{"compound": "LaZrSbO₆", "space_group": "P312, No. 149", "method": "DFT-r2SCAN", "energy spacing of the two uppermost valence bands [eV]": 0.03}
{"compound": "BaRhSi3", "space_group": "I4mm", "method": "DFT-r2SCAN", "closest Rh–Si contact distance [Å]": 2.42, "closest Ba–Si contact distance [Å]": 3.26}
{"compound": "RuB₃₁N₃₂", "space_group": "Imm2, No. 44", "method": "r2SCAN+rVV10", "density ρ [g/cc]": 2.53, "cohesive energy [eV/atom]": 6.80}
{"compound": "Zr₂Ru₃In", "space_group": "P4/mmm, No. 123", "system": "keeping the Ta₂Ru₃In lattice", "method": "DFT-HSE06", "calculated band gap [eV]": 0.00}